DFT results

At the SCAN+rVV10 level, ScAl2N3 in Imm2 shows a formation energy from the elements of -1.71 eV per atom.

According to r2SCAN, Ca3In2O6 in Pmc2_1 has a spontaneous polarization of 45.2 μC/cm2, an upper bound on the polarization switching barrier of 54.3 meV/atom, an upper bound on the polar well depth of 3.6 meV/atom, an intrinsic coercive field Ec (upper bound) of 58.7 MV/cm and an E_nonpolar − E_polar of 3.6 meV/atom.

At the r2SCAN level, ordered Hf0.5Ti0.5NbC2 in P2/m shows an ε2^inter(3 eV) of 16 and an ε2^inter(5 eV) of 11.

According to mBEEF, Kr in Fm-3m (ε_biax = +1% in the (111) plane) (remark: doubtful) has a mh* (harmonic average over directions) of 3.142 m₀.

According to PBEsol, NbCuNi6 in Cmmm (ε_biax = -1% in the (001) plane) (remark: without LO-TO splitting) has a top zone-centre optical mode of 290 cm^-1.

At the r2SCAN level, Ca3Ga3TaSi2O14 in P321 shows a conduction-band effective mass of 0.85 m₀.

According to r2SCAN+rVV10, AgCuHgGeSe4 in I-4 has an elastic modulus c11 of 78.3 GPa, an elastic modulus c12 of 55.6 GPa, an elastic modulus c13 of 53.2 GPa, an elastic modulus c33 of 68.2 GPa, an elastic modulus c44 of 23.7 GPa and an elastic modulus c66 of 25.7 GPa.

At the r2SCAN level, RhPtZnAl in F-43m shows a reflectance dip wavelength of 420 nm and a reflectance at the dip minimum of 36 %.